{"compound": "Sc₂TiN₃", "space_group": "I4/mmm, No. 139", "method": "DFT-r2SCAN", "resistivity at 300 K [μΩ cm]": 19}
{"compound": "Zn₁₆.₅In₁₄Sn₁₀.₇O₅₈.₈ glass", "method": "r2SCAN+rVV10", "remark": "a learned potential made the glass; this method failed its lab check; its conductivities tend to be low", "Allen-Feldman thermal conductivity (100 K) [W/(m K)]": 0.445, "Allen-Feldman thermal conductivity (150 K) [W/(m K)]": 0.582, "Allen-Feldman thermal conductivity (200 K) [W/(m K)]": 0.677, "Allen-Feldman thermal conductivity (250 K) [W/(m K)]": 0.741, "Allen-Feldman thermal conductivity (400 K) [W/(m K)]": 0.839, "Allen-Feldman thermal conductivity (500 K) [W/(m K)]": 0.868}
{"compound": "chalcopyrite copper thiogallate", "system": "n-type carriers", "method": "r2SCAN with spin–orbit coupling", "Seebeck coefficient at 600 K (doping 1e+18 per cm³) [μV/K]": -367, "Seebeck coefficient at 600 K (doping 1e+19 per cm³) [μV/K]": -182, "Seebeck coefficient at 600 K (doping 1e+20 per cm³) [μV/K]": -60}
{"compound": "AcPuN₃", "space_group": "C2/m, No. 12", "method": "r2SCAN shifted to the HSE06 gap", "theoretical onset above band gap [eV]": 0.14, "onset of direct absorption at 10 per μm [eV]": 2.39, "direct absorption at 589 nm [per μm]": 7.9, "efficiency of an ideal solar cell 0.5 μm thick by direct absorption [%]": 25.4}
{"compound": "YCo₃ZnB", "space_group": "P6/mmm, No. 191", "method": "DFT-r2SCAN", "resistivity times mean free path along worst axis [×10⁻¹⁶ Ω m²]": 15.0, "spin polarisation of current [%]": 39}
{"compound": "Zr₆ON", "space_group": "R3̄, No. 148", "method": "DFT-r2SCAN", "elastic constant (C15) [GPa]": -1.3}
{"compound": "Ca₅Ir₂ICl", "space_group": "I4/mcm, No. 140", "method": "DFT-r2SCAN", "net moment [μB per atom]": 0.0}
{"compound": "Sn3P2Se6", "space_group": "P-3", "method": "r2SCAN+rVV10", "permittivity at 633 nm (ε1)": 14, "permittivity at 633 nm (ε2)": 9.1}
{"compound": "Cm6OsO12", "space_group": "R-3", "method": "DFT-HSE06", "theoretical band gap [eV]": 0.1}
{"compound": "NaCaHgSb", "space_group": "F4̄3m, No. 216", "method": "DFT-r2SCAN", "volume [Å³ per atom]": 27}
{"compound": "Sr₂Ca₃As₃", "space_group": "P6₃/mcm, No. 193", "system": "(112̄1) facet", "method": "r2SCAN+rVV10", "surface energy [J/m²]": 0.8}
{"compound": "CdZn₂Te₃", "space_group": "Cc, No. 9", "system": "valence-band holes", "method": "HSE06 with spin–orbit coupling", "highest power factor over relaxation time (300 K) [×10¹⁰ W/(m K² s)]": 5.8, "highest power factor over relaxation time (600 K) [×10¹⁰ W/(m K² s)]": 16, "highest power factor over relaxation time (900 K) [×10¹⁰ W/(m K² s)]": 29}
{"compound": "Al₂W₃O₁₂ (aluminium tungstate)", "space_group": "Pbcn, No. 60", "method": "revPBE+D3", "remark": "D3 may have made this false; the highest of several in any direction", "LO phonon at Γ [cm⁻¹]": 1031}
{"compound": "Zr2FeCo", "space_group": "Fm-3m", "method": "DFT-r2SCAN", "states at the Fermi level [per eV per atom]": 0.49}
{"compound": "RbLiZnS2", "space_group": "I-4m2", "method": "DFT (LDA)", "remark": "doubtful: it includes the strain energy of another functional's geometry", "energy of formation [eV per atom]": -1.3}
{"compound": "MgZn₄S₄Te", "space_group": "R3m, No. 160", "method": "PET-MAD-S 1.6 (machine-learned potential)", "volume [Å³ per atom]": 22}